Q: What does r2SCAN+rVV10 give for Mg2ZnAs2 (Ibca)?
A: The unit cell volume is 1772 Å³, the number of atoms in the cell is 80 and the volume per atom is 22.15 Å³.

Q: What does r²SCAN give for K2NpO4 (I4/mmm)?
A: The unit cell volume (Z = 2) is 243.5 Å³ and the volume per atom is 17.39 Å³.

Task: estimate the r2SCAN+rVV10 result for HgAl2Te3Se (P1).
Answer: unit cell volume 213.8 Å³ and number of formula units Z 1

Task: estimate the HSE06 result for SrZnPH (P4/nmm).
Answer: unit cell volume 143.9 Å³ and number of formula units Z 2

Task: estimate the PET-OMat-S (machine-learned potential) result for SrIn2H2 (P-3m1).
Answer: unit cell volume 99.11 Å³, number of atoms in the cell 5 and volume per atom 19.82 Å³

Q: What does HSEsol give for copper(I) sulfide (P4_32_12)?
A: The unit cell volume (Z = 4) is 173.4 Å³.

Q: What does optB88-vdW give for HfTe2 (R-3m)?
A: The unit cell volume (hexagonal axes, 18 atoms) is 576.9 Å³.

Task: estimate the r²SCAN result for Ca3YCo8P8 (P4/mmm).
Answer: unit cell volume 278.8 Å³, number of formula units Z 1 and volume per atom 13.94 Å³

Task: estimate the MS1 result for Er2SbO2 (I4/mmm).
Answer: unit cell volume (10 atoms) 192.1 Å³

Task: estimate the r²SCAN result for In3Hf4O12 (R3).
Answer: unit cell volume (hexagonal axes, 57 atoms) 703.4 Å³

Task: estimate the PET-MAD-S 1.6 (machine-learned potential) result for WReS6 (P4/mmm).
Answer: unit cell volume (8 atoms) 200.0 Å³

Task: estimate the MACE-MPA-0 (machine-learned potential) result for K2GaAlO4 (P2/m).
Answer: unit cell volume 96.24 Å³ and number of atoms in the cell 8

Task: estimate the CHGNet 0.3.0 (machine-learned potential) result for MoNbO4 (P-42_1m) (remark: doubtful: it relaxed to a cell whose proportions differ from the given one's by over 8%).
Answer: unit cell volume (12 atoms) 150.3 Å³ and volume per atom 12.52 Å³

Q: What does PBEsol give for DyScHfRu3 (P4mm)?
A: The unit cell volume (Z = 1) is 101.9 Å³ and the volume per atom is 16.98 Å³.

Task: estimate the r²SCAN result for Ti3PtSi4 (Pm).
Answer: unit cell volume 118.0 Å³, number of formula units Z 1 and volume per atom 14.75 Å³

Q: What does HISS give for CrIr2 (C2/m)?
A: The unit cell volume is 83.47 Å³ and the number of formula units Z is 2.

Task: estimate the r2SCAN+D3(BJ) result for Mo2Se3Te (Cm).
Answer: unit cell volume 544.6 Å³ and number of formula units Z 4

Task: estimate the r²SCAN result for Rb2BaZn3F12 (R-3m).
Answer: unit cell volume (hexagonal axes, Z = 3) 838.6 Å³

Q: What does LDA give for NbTaS3Te (P3m1)?
A: The unit cell volume is 119.7 Å³ and the number of formula units Z is 1.

Q: What does PBEsol give for ZnIn2TiO6 (R3)?
A: The unit cell volume (hexagonal axes) is 346.1 Å³, the number of atoms in the cell is 30 and the volume per atom is 11.54 Å³.

Task: estimate the r²SCAN result for Mg5Pd4Ni (P4/mmm).
Answer: unit cell volume (10 atoms) 152.5 Å³

Q: What does PBEsol give for CaCuSn (P4/nmm)?
A: The unit cell volume is 135.4 Å³, the number of atoms in the cell is 6 and the volume per atom is 22.56 Å³.

Q: What does SevenNet-0 (machine-learned potential) give for Mg3Zn2Se2Te3 (Imm2)?
A: The unit cell volume is 592.5 Å³ and the number of formula units Z is 2.

Q: What does PBEsol give for ZrPtNiZn (Imm2)?
A: The unit cell volume is 120.4 Å³, the number of atoms in the cell is 8 and the volume per atom is 15.05 Å³.

Task: estimate the r2SCAN+rVV10 result for C2N4O4S3 (C2/c).
Answer: unit cell volume 760.7 Å³, number of formula units Z 4 and volume per atom 14.63 Å³

Q: What does r2SCAN+rVV10 give for CsLi2BAs2 (I4/mmm)?
A: The unit cell volume (12 atoms) is 287.2 Å³.

Task: estimate the r2SCAN+U+rVV10 result for Cu7FeV8O32 (Cm).
Answer: unit cell volume (Z = 2) 1011 Å³ and volume per atom 10.53 Å³

Task: estimate the PBEsol result for Ca2C (Fm-3m).
Answer: unit cell volume 238.9 Å³ and number of formula units Z 4

Q: What does r²SCAN give for VPd15Sn4 (P4/mmm)?
A: The unit cell volume is 314.6 Å³ and the number of formula units Z is 1.

Task: estimate the r2SCAN+rVV10 result for Gd2SBr2 (R-3m).
Answer: unit cell volume (hexagonal axes, Z = 3) 397.0 Å³

Q: What does rev-vdW-DF2 give for GeBi2In2S7 (P-3m1)?
A: The unit cell volume (12 atoms) is 282.7 Å³.

Q: What does LDA give for VCu (Pm-3m)?
A: The unit cell volume (Z = 1) is 24.14 Å³ and the volume per atom is 12.07 Å³.